First-principles data

[r2SCAN] tetragonal Ta3PdAu [#107]: avg. Im ε_inter for λ from 800 to 2500 nm = 34
[r2SCAN] Ca2FeZnN [P4/mmm]: avg. Im ε_inter for λ from 800 to 2500 nm = 18
[r2SCAN] orthorhombic Y2IrP [#38]: avg. Im ε_inter for λ from 800 to 2500 nm = 25
[r2SCAN] hexagonal Pd6In2As [#189]: avg. Im ε_inter for λ from 800 to 2500 nm = 24
[r2SCAN] NiCu2Al4 [I4/mmm]: avg. Im ε_inter for λ from 800 to 2500 nm = 14
[r2SCAN] Ta7Nb2 [P-3m1]: avg. Im ε_inter for λ from 800 to 2500 nm = 11
[r2SCAN] rhombohedral Sc2Fe3Co [#166]: avg. Im ε_inter for λ from 800 to 2500 nm = 40
[r2SCAN] orthorhombic Y2RhGe3 [#25]: avg. Im ε_inter for λ from 800 to 2500 nm = 31
[r2SCAN] tetragonal YZn3Si [#107]: avg. Im ε_inter for λ from 800 to 2500 nm = 30
[r2SCAN] hexagonal Ti4ZnInN2 [#187]: avg. Im ε_inter for λ from 800 to 2500 nm = 39
[r2SCAN] MoCr2MnAl2 [P4mm]: avg. Im ε_inter for λ from 800 to 2500 nm = 24
[r2SCAN] tetragonal Zr2Ru5SnSi2 [#127]: avg. Im ε_inter for λ from 800 to 2500 nm = 15
[r2SCAN+rVV10] monoclinic BaGaBi2 [#15]: avg. Im ε_inter for λ from 800 to 2500 nm = 18
[r2SCAN] HfTcSn [I4/mmm]: avg. Im ε_inter for λ from 800 to 2500 nm = 15
[r2SCAN] tetragonal FePd4Cu3 [#123]: avg. Im ε_inter for λ from 800 to 2500 nm = 44
[r2SCAN] Pt5As2 [C2/c]: avg. Im ε_inter for λ from 800 to 2500 nm = 41
[r2SCAN] tetragonal LaIr2Al2 [#129]: avg. Im ε_inter for λ from 800 to 2500 nm = 27
[r2SCAN] tetragonal Y2CuZn3Al4 [#115]: avg. Im ε_inter for λ from 800 to 2500 nm = 25
[r2SCAN] orthorhombic Ti5MoIr6 [#71]: avg. Im ε_inter for λ from 800 to 2500 nm = 24
[r2SCAN] trigonal Sc3AsS2 [#164]: avg. Im ε_inter for λ from 800 to 2500 nm = 4.9
[r2SCAN] TaW2MoB4 [Pmm2]: avg. Im ε_inter for λ from 800 to 2500 nm = 46
[r2SCAN] Pd9Au2Sb [P4/mmm]: avg. Im ε_inter for λ from 800 to 2500 nm = 61
[r2SCAN] hexagonal Zr4AgC3 [#194]: avg. Im ε_inter for λ from 800 to 2500 nm = 34
[r2SCAN] hexagonal Sc3Rh3Ge2Si [#189]: avg. Im ε_inter for λ from 800 to 2500 nm = 20